DFT results

La₂BrCl₂ in C2/m | r2SCAN meta-GGA | volume of the unit cell (20 atoms): 646.4 Å³ | volume per atom: 32.32 Å³
SnSiO4 in Cmmm | DFT (PBE) | volume of the unit cell: 122.4 Å³ | number of atoms in the cell: 12
WMnCo₂ in Fm-3m | r2SCAN meta-GGA | volume of the conventional unit cell: 202.7 Å³ | number of formula units Z: 4
TaV in P2₁/m | SevenNet-0 (machine-learned potential) | volume of the unit cell (Z = 2): 64.36 Å³
Sr₆Y₂Al₄O₁₅ in C2 | r2SCAN meta-GGA | unit-cell volume (54 atoms): 775.4 Å³
CsHfI₃ in P6₃/mmc | DFT (PBEsol) | volume of the conventional unit cell (10 atoms): 373.6 Å³
TaWMoN₃ in P3m1 | optB86b-vdW | unit cell volume (Z = 1): 62.35 Å³
Ca₂HfNbSe₆ in P4/mmm | r2SCAN meta-GGA | cell volume (Z = 1): 266.3 Å³ | volume per atom: 26.63 Å³